Calculated properties

| compound | space group | case | theory | remark | result |
|---|---|---|---|---|---|
| Cs2CeFe2O6 | R-3m | - | r2SCAN+U | - | field gradient Vzz (O) -2.81 ×10²¹ V/m²; field gradient's asymmetry (O) 0.29; quadrupole coupling size (O) 1.74 MHz; highest NQR line (O) 0.513 MHz |
| HfGeTe | P4/nmm | - | AM05 | without LO-TO splitting | highest zone-center phonon 209 cm-1 |
| Sr2Pd2Ag(100) surface | P4/mbm | 14.8 Å film | WC | - | density of states within about 0.2 eV of the Fermi level 0.385 states/eV per atom |
| Pd10Au2In3Bi | Pmmm | - | AM05 | doubtful: it includes the strain energy of another functional's geometry | formation energy -0.38 eV/atom |
| W2NbC2Si | Cm | - | DFT-PBEsol | - | longitudinal speed of sound in a polycrystal 5.772 km/s; transverse speed of sound in a polycrystal 2.965 km/s; elastic Debye temperature 428.6 K |
| LiEu2Ge3 | Pnnm | - | DFT-r2SCAN | - | mean Bader basin volume (Li) 3.9 Å³; mean Bader basin volume (Eu) 21.7 Å³; mean Bader basin volume (Ge) 31.1 Å³ |
| CsRbBa3RhTa3O13 | Cmcm | - | DFT-HSE06 | - | calculated least direct gap 2.73 eV |
| AgZn2Cl5 | Cmcm | - | r2SCAN+rVV10 | - | electron mass (along b) 0.43 m_e; electron mass (along c) 0.44 m_e; electron mass (along a) 0.50 m_e |
| Al5WCo4 | P4/mmm | - | vdW-DF3-opt1 | - | density of states within about 0.2 eV of the Fermi level 0.517 states/eV per atom |
| Ba2NiLi | R3m | - | PET-OMat-S (machine-learned potential) | - | formation energy 0.04 eV/atom |
| ScNi | Pm-3m | - | DFT-r2SCAN | metallic, and in good metals electrons carry most of the heat | electronic thermal conductivity by Wiedemann Franz at 300 K 88 W/(m K); bulk over shear modulus 2.40; longitudinal sound speed 5.74 km/s; transverse sound speed 2.97 km/s; mean sound speed 3.33 km/s; Debye temperature 397 K; minimum lattice thermal conductivity 1.0 W/(m K) |
| C4H10N2S | P21/c | - | r2SCAN+rVV10 shifted to the HSE06 gap | - | refractive index at long wavelengths 1.71; electronic permittivity 2.93; refractive index at 589 nm 1.74; birefringence at long wavelengths 0.124; birefringence at 589 nm 0.135; Abbe number 31 |
| Ni4PtZn | Cmmm | - | DFT-r2SCAN | - | bulk modulus 202 GPa |
| YHfIr2 | P4/mmm | - | DFT-r2SCAN | - | lattice constant a 3.217 Å; lattice constant c 7.225 Å; density 14.47 g/cm³; mean distance to the nearest neighbour 2.845 Å; mean distance from Ir to its 13 nearest neighbours 3.026 Å |
| HfTiMoPd | P4mm | +3.6% biaxial strain in the (001) plane | DFT-HSE06 | - | calculated band gap 0.00 eV |
| PuIClF | R3m | - | r2SCAN+rVV10 | - | energy above hull 4 meV/atom; cohesive energy 4.55 eV/atom; density 6.74 g/cm³; formation energy with spin-orbit coupling -2.683 eV/atom |